DFT results

MACE-MPA-0 (machine-learned potential) run on MgPbCdZnTe₄ in P2/m, no. 10 finished: volume of the unit cell (8 atoms) = 236.7 Å³
r²SCAN+rVV10 run on SrBi₂O₆ in P3̄1m, no. 162 finished: volume of the unit cell (Z = 1) = 142.6 Å³, volume per atom = 15.84 Å³
r2SCAN run on HgCdV4O12 in P-1 finished: volume of the unit cell = 216.7 Å³, number of formula units Z = 1
PBEsol run on Cd₄SeS₃ in P4̄3m, no. 215 finished: volume of the unit cell (8 atoms) = 205.1 Å³
r2SCAN run on rutile OsO₂ finished: volume of the unit cell (Z = 2) = 63.71 Å³, volume per atom = 10.62 Å³
PBE run on orthorhombic NiGe in Pnma finished: volume of the unit cell = 109.6 Å³, number of formula units Z = 4
r2SCAN run on Ba2SrB18 in P4/mmm finished: volume of the unit cell = 228.9 Å³, number of formula units Z = 1
r²SCAN+U+rVV10 run on TlMnSnBr₅ in C2/c, no. 15 finished: volume of the unit cell (Z = 4) = 1109 Å³
r²SCAN+rVV10 run on MgWN2 in P63/mmc finished: volume of the unit cell = 76.96 Å³, number of formula units Z = 2
GFN1-xTB (tight binding) run on WSSe in C2/m finished: volume of the unit cell (Z = 4) = 204.5 Å³, volume per atom = 17.04 Å³
vdW-DF3-opt1 run on Ba4ZnCd in Cmmm finished: volume of the unit cell = 500.5 Å³, number of formula units Z = 2
PBEsol run on Ti₃AlC₂ MAX phase finished: volume of the unit cell = 149.2 Å³, number of formula units Z = 2
PBEsol run on ZrGeO4 in Cmmm finished: volume of the unit cell = 135.8 Å³, number of formula units Z = 2
r2SCAN run on HfAgZn₂ in Fm3̄m, no. 225 finished: volume of the unit cell = 260.8 Å³, number of formula units Z = 4
revPBE run on Li₂InPb in Fm3̄m, no. 225 finished: volume of the unit cell = 354.0 Å³, number of atoms in the cell = 16
PBE+D3(BJ) run on AlInP2 in P-3m1 finished: volume of the unit cell = 171.9 Å³, number of atoms in the cell = 8
r2SCAN run on HfMo₃Mn₈ in P3m1, no. 156 finished: volume of the unit cell = 170.4 Å³, number of formula units Z = 1, volume per atom = 14.20 Å³
r²SCAN+rVV10 run on Sc₃Mg₂Zr in P4/mmm, no. 123 finished: volume of the unit cell = 140.9 Å³, number of atoms in the cell = 6, volume per atom = 23.49 Å³
r2SCAN run on Ru₂Rh₅Pt₅ in C2/m, no. 12 finished: volume of the unit cell (Z = 2) = 344.9 Å³
LDA run on BeHg₃Te₄ in I4̄2m, no. 121 finished: volume of the unit cell = 475.2 Å³, number of formula units Z = 2
vdW-DF-C09 run on Ca₂Ag₃Au in R3̄m, no. 166 finished: volume of the unit cell (hexagonal axes) = 381.7 Å³, number of formula units Z = 3, volume per atom = 21.21 Å³
MACE-MPA-0 (machine-learned potential) run on Pt₄GeSi in P6̄m2, no. 187 finished: volume of the unit cell = 91.77 Å³, number of atoms in the cell = 6
LDA run on rhombohedral AgTaO₃ in R3c, no. 161 finished: volume of the unit cell (hexagonal axes) = 348.0 Å³, number of atoms in the cell = 30
PBEsol run on RbAgTe in P4/nmm finished: volume of the unit cell (6 atoms) = 188.9 Å³
r²SCAN+D3(BJ) run on SbGaSe₂Te in Pm, no. 6 finished: volume of the unit cell = 281.3 Å³, number of formula units Z = 2
LDA run on B2SbAs in P-4m2 finished: volume of the unit cell = 61.17 Å³, number of formula units Z = 1, volume per atom = 15.29 Å³
r2SCAN run on Zr₄Cu₂In₅ in P2/m, no. 10 finished: volume of the unit cell = 224.8 Å³, number of atoms in the cell = 11, volume per atom = 20.44 Å³
GFN1-xTB (tight binding) run on InP finished: volume of the unit cell (8 atoms) = 213.4 Å³
MACE-MPA-0 (machine-learned potential) run on Ti₂V₂Si₃Pd in Pm, no. 6 finished: volume of the unit cell = 117.2 Å³, number of formula units Z = 1
LDA run on Zn₂Sn₂P₃As in C2, no. 5 finished: volume of the unit cell = 356.3 Å³, number of formula units Z = 2, volume per atom = 22.27 Å³
r2SCAN run on Th₂PuN₅ in C2/c, no. 15 finished: volume of the unit cell = 490.2 Å³, number of atoms in the cell = 32
r2SCAN run on Y₃ZnNiCuAl₃ in P6̄, no. 174 finished: volume of the unit cell = 172.2 Å³, number of atoms in the cell = 9, volume per atom = 19.14 Å³